DFT results

Calculations on monoclinic ZnZr2F11 (#15) with DFT (r2SCAN) yield an electron mass (at 2° from a) of 30 m_e. Calculations on Ba2LuFeO6 (Fm-3m) with r²SCAN+U yield a distance to the next valence band of its spin of 0.00 eV. With DFT (r2SCAN), we obtain for monoclinic CoNi8Rh4 (#12) a bulk modulus of 223 GPa. Calculations on monoclinic Ca2Ag2F7 (#12) with DFT (r2SCAN) yield a log moment slope with log volume of -0.28 and a hydrostatic bulk modulus of 40.9 GPa.